r2SCAN50 gives Cu2CdTiS4 (I-42m, tetragonal) (-1% uniaxial strain along [100]) a calculated smallest valence-to-conduction band gap at the same k-point of 4.815 eV. DFT-HSE06 predicts that ordered Zn0.5Cd0.5Te (P-4m2, tetragonal) has a calculated smallest valence-to-conduction band gap at the same k-point of 1.875 eV.